crystal, symmetry, method, remark, result
Ba4Nd2Cd3Se10, Cmc21, r²SCAN+rVV10, 4f levels left out, distance to the convex hull 6 meV per atom; density 5.76 g/cm^3
MnFeF4, P21/c, r²SCAN+U, -, distance to the convex hull 2 meV per atom; density 4.06 g/cm^3
CsRbCuF4, Cmcm, DFT (r2SCAN), -, distance to the convex hull 31 meV per atom; E_coh per atom 3.78 eV/atom; density 4.72 g/cm^3
MnN2F2, C2/m, r²SCAN+rVV10, -, distance to the convex hull 70 meV per atom; E_coh per atom 4.66 eV/atom; density 2.77 g/cm^3
CsLiMnCl4, P21/m, r²SCAN+U+rVV10, -, distance to the convex hull 94 meV per atom; density 2.92 g/cm^3
C14H10ClN3S, P-1, r²SCAN+rVV10, -, distance to the convex hull 279 meV per atom; E_coh per atom 5.15 eV/atom; density 1.46 g/cm^3
Ba6Sc2Ti4O17, P63/mmc, DFT (r2SCAN), -, distance to the convex hull 0.0 meV per atom; E_coh per atom 6.46 eV/atom; density 5.34 g/cm^3
C12H11CuIN3O, P-1, r²SCAN+rVV10, -, distance to the convex hull 222 meV per atom; E_coh per atom 4.95 eV/atom; density 2.17 g/cm^3; heat of formation with spin-orbit effects included -0.081 eV/atom
CsGdCdO3, Cmcm, DFT (r2SCAN), -, distance to the convex hull 90 meV per atom; E_coh per atom 4.58 eV/atom; density 6.02 g/cm^3
C12H18N8O2, P-1, r²SCAN+rVV10, -, distance to the convex hull 170 meV per atom; E_coh per atom 4.65 eV/atom; density 1.42 g/cm^3
Sr2Pb3O8, C2/m, DFT (r2SCAN), -, distance to the convex hull 0.0 meV per atom; E_coh per atom 4.39 eV/atom; density 7.20 g/cm^3; heat of formation with spin-orbit effects included -1.660 eV/atom
CaSnS3, R-3, DFT (r2SCAN), -, distance to the convex hull 66 meV per atom; E_coh per atom 4.05 eV/atom; density 3.53 g/cm^3; heat of formation with spin-orbit effects included -1.210 eV/atom
K2LiAlBi2, Ibam, r²SCAN+rVV10, -, distance to the convex hull 0.0 meV per atom; E_coh per atom 2.58 eV/atom; density 4.70 g/cm^3; heat of formation with spin-orbit effects included -0.510 eV/atom
KBiVCl6, P-31c, r²SCAN+U+rVV10, -, distance to the convex hull 27 meV per atom; density 3.25 g/cm^3; heat of formation with spin-orbit effects included -1.504 eV/atom
C4H8ClNO2S, P21/c, r²SCAN+rVV10, -, distance to the convex hull 199 meV per atom; E_coh per atom 4.22 eV/atom; density 1.62 g/cm^3
Ca5As4P4, C2/m, DFT (r2SCAN), -, distance to the convex hull 0.0 meV per atom; E_coh per atom 3.77 eV/atom; density 3.34 g/cm^3
Fr2LiPmI6, Fm-3m, r²SCAN+rVV10, 4f levels left out, distance to the convex hull 0.0 meV per atom; density 5.21 g/cm^3; heat of formation with spin-orbit effects included -1.637 eV/atom
KCu2MnCl8, P-1, r²SCAN+U+rVV10, -, distance to the convex hull 58 meV per atom; density 2.92 g/cm^3
AgIrI4, C2/m, r²SCAN+rVV10, -, distance to the convex hull 42 meV per atom; E_coh per atom 2.94 eV/atom; density 7.23 g/cm^3; heat of formation with spin-orbit effects included -0.159 eV/atom
NaTl2AlBr6, P-3m1, r²SCAN+rVV10, -, distance to the convex hull 54 meV per atom; E_coh per atom 3.07 eV/atom; density 4.97 g/cm^3; heat of formation with spin-orbit effects included -1.182 eV/atom
BaMn3Fe3O11, Cmcm, r²SCAN+U, -, distance to the convex hull 0.0 meV per atom; density 5.52 g/cm^3
Rb8ThO6, R-3, r²SCAN+rVV10, -, distance to the convex hull 43 meV per atom; E_coh per atom 3.75 eV/atom; density 5.10 g/cm^3; heat of formation with spin-orbit effects included -1.749 eV/atom
GeIr2Se5, P2/m, r²SCAN+rVV10, -, distance to the convex hull 0.0 meV per atom; E_coh per atom 4.55 eV/atom; density 8.29 g/cm^3; heat of formation with spin-orbit effects included -0.445 eV/atom
C8H20BNaO4, P21212, r²SCAN+rVV10, -, distance to the convex hull 108 meV per atom; E_coh per atom 4.27 eV/atom; density 1.14 g/cm^3
NaBiCd2Cl8, P2/m, r²SCAN+rVV10, -, distance to the convex hull 22 meV per atom; E_coh per atom 2.86 eV/atom; density 3.97 g/cm^3; heat of formation with spin-orbit effects included -1.423 eV/atom
In2HfTeO8, Cmmm, DFT (r2SCAN), -, distance to the convex hull 78 meV per atom; E_coh per atom 5.07 eV/atom; density 7.34 g/cm^3; heat of formation with spin-orbit effects included -2.050 eV/atom
Ba2Be2UO6, R-3m, r²SCAN+U, -, distance to the convex hull 37 meV per atom; density 6.43 g/cm^3
MgCoBr4, C2/m, r²SCAN+U+rVV10, -, distance to the convex hull 4 meV per atom; density 4.35 g/cm^3
Bi2MgFeO6, R3, r²SCAN+U, -, distance to the convex hull 78 meV per atom; density 7.85 g/cm^3; heat of formation with spin-orbit effects included -1.580 eV/atom
V(CO3)2, P-1, r²SCAN+U+rVV10, -, distance to the convex hull 68 meV per atom; density 3.13 g/cm^3
KMoO3(IO3), P21/c, DFT (r2SCAN), -, distance to the convex hull 0.0 meV per atom; E_coh per atom 4.25 eV/atom; density 4.22 g/cm^3; heat of formation with spin-orbit effects included -1.488 eV/atom
AlCrF6, P-31c, r²SCAN+U, -, distance to the convex hull 26 meV per atom; density 3.79 g/cm^3